DFT results

formula  symmetry  case  method  remark  result
FeMnO3  P21/m  at 4 GPa  HSE06  -  maximum local spin moment 3.684 μB
MoCs2O2S2  C2/c  -  r2SCAN+rVV10  -  average volume per atom 28 Å^3/atom
C20H28AuS6  P-1  -  r2SCAN+rVV10  -  5d-projected local density of states at the Fermi level per eV per gold atom 0.095; 2p-projected local density of states at the Fermi level per eV per carbon atom 0.070; 1s-projected local density of states at the Fermi level per eV per hydrogen atom 0.001; 3p-projected local density of states at the Fermi level per eV per sulfur atom 0.30
VMn2  I4/mmm  -  HSE06  -  bulk elastic modulus 261 GPa
Er2Co(SO4)2(TeO3)2  P-1  -  r2SCAN+U  4f levels left out  convex hull distance ΔE_hull 0.0 meV per atom; ρ 5.54 g/cm³; total magnetic moment μ_tot excluding 4f electrons 3 μB per formula unit; formation enthalpy with spin-orbit coupling -2.147 eV per atom
YSi2(10-10) [P6/mmm]/NbN(100) [Fm-3m]  -  -  r2SCAN+rVV10  -  W_sep 1.52 J/m²; shortest film–substrate distance 1.89 Å; contact potential V_c 1.35 eV
GaAlO2  R-3m  N substituting for O, 1 in 14  SevenNet-l3i5+D3(BJ) (machine-learned potential)  -  energy of substitution 3.5 eV
Ag2HgGeTe2S2  Fmm2  electrons  HSE06 with spin–orbit coupling  -  Seebeck coefficient at 900 K and a carrier concentration of 1e+18 cm⁻³ -179 uV/K; Seebeck coefficient at 900 K and a carrier concentration of 1e+19 cm⁻³ -217 uV/K; Seebeck coefficient at 900 K and a carrier concentration of 1e+20 cm⁻³ -124 uV/K